DFT results

| crystal | symmetry | case | method | result | lab value |
|---|---|---|---|---|---|
| BaCuIr₂ | R3m, No. 160 | - | hybrid DFT (HSE06) | formation energy -0.1 eV per atom | - |
| monoclinic gallium sesquisulfide | - | biaxially strained by +3.6% in the (001) plane | HSEsol | calculated smallest direct gap 2.819 eV | unstrained Ga2S3 (Cc): band gap = 3.4 eV |